{"compound": "Zr4Ga3", "space_group": "P6/mmm", "method": "DFT (r2SCAN)", "mean Bader atomic volume of zirconium [Å³]": 18.4, "mean Bader atomic volume of gallium [Å³]": 20.2}
{"compound": "Co2NiGa3", "space_group": "P4/mmm", "method": "DFT (PBEsol)", "volume per atom [Å^3/atom]": 12}
{"compound": "YNi2", "space_group": "P6/mmm", "method": "DFT (r2SCAN)", "unscreened Drude plasma frequency ħω_p [eV]": 3.51, "lowest bare plasma energy over all polarisations [eV]": 3.42, "lowest plasmon energy ħω_pl [eV]": 8.42, "percentage of solar radiation absorbed by an opaque slab [%]": 41, "visible light transmission (VLT) through a 10 nm film [%]": 18, "spectral width of the indefinite-permittivity range [eV]": 0.00}
{"compound": "Sr9Fe5WO21", "space_group": "Cm", "method": "r2SCAN+U", "E_form [eV/atom]": -2.5}
{"compound": "Hf2ZnN", "space_group": "R-3m", "method": "DFT (r2SCAN)", "DOS at E_F with SOC [per eV per atom]": 0.33, "cohesive energy with SOC [eV/atom]": 5.62}
{"compound": "Cd2YSnN", "space_group": "P4/mmm", "method": "DFT (PBEsol)", "volume per atom [Å^3/atom]": 20}
{"compound": "Y3Co2Sn3", "space_group": "C2/m", "system": "(010) face, d_slab = 8.6 Å", "method": "AM05", "remark": "doubtful: it includes the strain energy of another functional's geometry", "surface energy [J/m²]": 1.6}
{"compound": "HfZr9Zn2", "space_group": "P4/mmm", "method": "DFT (r2SCAN)", "shortest Zr–Zr distance [angstrom]": 3.05, "NN Zr–Zn separation [angstrom]": 3.06, "NN Hf–Zr separation [angstrom]": 3.12}
{"compound": "Ni2Cu3", "space_group": "R-3m", "method": "DFT (r2SCAN)", "volume per atom [Å^3/atom]": 11}
{"compound": "Ba(N3)Cl", "space_group": "P21/m", "system": "electrons", "method": "HSE06 + SOC", "thermoelectric power (TEP) at 900 K with doping of 1e+18 per cubic centimetre [μV/K]": -640, "thermoelectric power (TEP) at 900 K with doping of 1e+19 per cubic centimetre [μV/K]": -442, "thermoelectric power (TEP) at 900 K with doping of 1e+20 per cubic centimetre [μV/K]": -248, "thermoelectric power (TEP) at 900 K with doping of 1e+21 per cubic centimetre [μV/K]": -86}
{"compound": "PbSi5Ge6", "space_group": "P3m1", "method": "PET-OMat-S (machine-learned potential)", "lowest zone-center optical phonon frequency (negative if imaginary) [cm⁻¹]": 29.04}
{"compound": "SrRu2Al2B", "space_group": "P4/mmm", "method": "DFT (r2SCAN)", "occupation n_4d per Ru atom": 7.5, "E_F-referenced center of mass of the occupied Ru 4d partial DOS [eV]": -2.61, "occupation n_3p per Al atom": 2.1, "E_F-referenced center of mass of the occupied Al 3p partial DOS [eV]": -2.65, "occupation n_2p per B atom": 2.3, "E_F-referenced center of mass of the occupied B 2p partial DOS [eV]": -3.54}
{"compound": "KSi2P3", "space_group": "C2/c", "system": "phosphorus vacancy, Wyckoff site 8f, x = 0.15, y = 0.32, z = 0.82", "method": "hybrid DFT (HSE06)", "(1+/0) charge transition level above the VBM [eV]": 0.67, "(1+/0) charge transition level below the CBM [eV]": 1.02, "(0/1−) charge transition level above the VBM [eV]": 1.09, "(0/1−) charge transition level below the CBM [eV]": 0.59}
{"compound": "BaAgAuSn2", "space_group": "I-4m2", "method": "DFT (r2SCAN)", "unscreened plasma frequency [eV]": 5.08, "root-mean-square Fermi velocity [×10⁵ m/s]": 8.73, "ρλ [×10⁻¹⁶ Ω m²]": 17.0, "lowest plasma frequency ω_p [eV]": 4.74, "maximum plasma energy ħω_p [eV]": 5.70, "resistivity × MFP along the best axis [×10⁻¹⁶ Ω m²]": 14.9}
{"compound": "BaAgSeF", "space_group": "P4/nmm", "system": "+3% uniaxial strain along [100]", "method": "DFT (PBEsol)", "lowest zone-center optical phonon frequency (negative if imaginary) [cm⁻¹]": 48.59}
{"compound": "Mn4FeRu3Ni4Sn4", "space_group": "P-43m", "method": "MACE-MPA-0 (machine-learned potential)", "E_form [eV/atom]": -0.1}
{"compound": "gahnite (ZnAl2O4)", "system": "indium incorporated on the zinc sublattice, under the most favorable growth conditions for the defect", "method": "r2SCAN with HSE06 band edges", "remark": "further charges may be stable", "defect formation energy at the valence band maximum (q = +1) [eV]": -2.82, "defect formation energy at the valence band maximum (q = -1) [eV]": 8.71}
{"compound": "La2Mg3N4", "space_group": "C2/m", "method": "DFT (r2SCAN)", "E_form [eV/atom]": -1.0}
{"compound": "tetragonal Sr3SiO5 (101) on tetragonal SnO2 (110)", "method": "r2SCAN+rVV10 with HSE06 band edges", "valence band discontinuity ΔE_v (positive if higher in Sr3SiO5) [eV]": 1.36, "conduction band discontinuity ΔE_c (positive if higher in Sr3SiO5) [eV]": 4.12}
{"compound": "BaZnCr2O8", "space_group": "R-3", "system": "at 300 K", "method": "DFT (r2SCAN)", "κ_lat (a axis) [W m-1 K-1]": 2.1, "lattice thermal conductivity along [010] [W m-1 K-1]": 2.1, "lattice thermal conductivity along the c axis [W m-1 K-1]": 1.5}
{"compound": "Sr4Zr4O11", "space_group": "P1", "system": "at T = 300 K", "method": "DFT (r2SCAN)", "50% thermal conductivity accumulation frequency [cm⁻¹]": 53, "90% thermal conductivity accumulation frequency [cm⁻¹]": 269}
{"compound": "orpiment (As2S3)", "system": "sulfur vacancy, Wyckoff position 4e at (0.39, 0.62, 0.9)", "method": "r2SCAN+rVV10 with HSE06 band edges", "remark": "further charges may be stable", "zero-phonon energy for electron capture at a centre of charge +2 [eV]": 1.94, "relaxation energy for electron capture in charge state +2 [eV]": 0.76, "average phonon energy for electron capture in charge state +2 [meV]": 12, "lower-bound Huang-Rhys factor for capture of an electron by the defect with charge +2": 61.7, "classical nonradiative multiphonon (NMP) barrier for electron capture in charge state +2 [eV]": 0.46, "luminescence band maximum for radiative capture of an electron by the defect with charge +2 [eV]": 1.18}
{"compound": "CaLa3Zn4", "space_group": "P4/mmm", "method": "DFT (r2SCAN)", "unscreened Drude plasma frequency ħω_p [eV]": 3.42, "lowest bare plasma energy over all polarisations [eV]": 3.28, "lowest plasmon energy ħω_pl [eV]": 11.62, "Q_LSP (−ε′/ε″) at 633 nm": 0.27, "percentage of solar radiation absorbed by an opaque slab [%]": 37, "visible light transmission (VLT) through a 10 nm film [%]": 22}
{"compound": "In2S5", "space_group": "C2/m", "system": "(20-1) surface", "method": "r2SCAN+rVV10", "surface energy [J/m²]": 0.1}
{"compound": "Ba3MoN4", "space_group": "Pbca", "method": "DFT (r2SCAN)", "mean longitudinal optical phonon energy [meV]": 39}
{"compound": "MgZr3Co4", "space_group": "R-3m", "method": "DFT (r2SCAN)", "shear modulus of elasticity [GPa]": 72.9, "E [GPa]": 184, "Poisson ratio": 0.26, "mass per unit volume [g/cm3]": 7.06, "K [GPa]": 128, "universal anisotropy index A^U": 0.01}
{"compound": "ScCo2Ge2", "space_group": "I4/mmm", "method": "DFT (r2SCAN)", "average interband ε₂ between 800 and 2500 nm": 32}
{"compound": "amorphous Zr0.55Ta0.21Al0.17Lu0.07O1.98", "method": "r2SCAN+rVV10", "remark": "a learned potential made the glass", "c_v (harmonic, 100 K) [J g⁻¹ K⁻¹]": 0.156, "c_v (harmonic, 150 K) [J g⁻¹ K⁻¹]": 0.242, "c_v (harmonic, 200 K) [J g⁻¹ K⁻¹]": 0.311, "c_v (harmonic, 250 K) [J g⁻¹ K⁻¹]": 0.363, "c_v (harmonic, 300 K) [J g⁻¹ K⁻¹]": 0.402, "c_v (harmonic, 400 K) [J g⁻¹ K⁻¹]": 0.452}
{"compound": "Ca4TaN4", "space_group": "P-1", "method": "DFT (r2SCAN)", "averaged Ca self-IFC [N/m]": 116, "averaged Ta self-IFC [N/m]": 580, "averaged N self-IFC [N/m]": 184}
{"compound": "Zn3TiRh4", "space_group": "P4/mmm", "method": "DFT (r2SCAN)", "remark": "without LO-TO splitting", "maximum zone-center phonon frequency (no LO-TO splitting) [cm⁻¹]": 277}
{"compound": "Pt2ThSe4", "space_group": "C2/m", "method": "r2SCAN+rVV10", "E_form [eV/atom]": -0.9}
{"compound": "D019 Mn3Ga", "space_group": "P63/mmc", "system": "(0001) surface, ending in Mn3Ga over Mn3Ga", "method": "DFT (r2SCAN)", "Δz of surface Mn (positive away from the slab center) [angstrom]": 0.04, "Δz of surface Ga (positive away from the slab center) [angstrom]": 0.09}